* ZnBeSeTe (space group P3m1, No. 156): PBEsol unit-cell volume 89.47 Å³, number of formula units Z 1
* M-YTaO4 (space group C2/c): PBE unit cell volume 301.2 Å³, number of atoms in the cell 24, volume per atom 12.55 Å³
* Al₂NbTiZr₂ (space group P-6m2, No. 187): r2SCAN unit-cell volume (Z = 1) 111.7 Å³
* Ag12Sn3Sb (space group Pmm2): MACE-MPA-0 (machine-learned potential) unit cell volume 313.9 Å³, number of formula units Z 1
* Mg₂Ge₄S₃Se₃ (space group Cm, No. 8): r2SCAN unit cell volume 510.7 Å³, number of formula units Z 2
* ScFeLiSe₃ (space group P6₃22, No. 182): r2SCAN+rVV10 volume of the conventional unit cell (12 atoms) 231.8 Å³
* GdHS (space group P6₃/mmc, No. 194): r2SCAN unit-cell volume 94.02 Å³, number of formula units Z 2
* B2 NiTi (space group Pm-3m): WC cell volume 26.23 Å³, number of atoms in the cell 2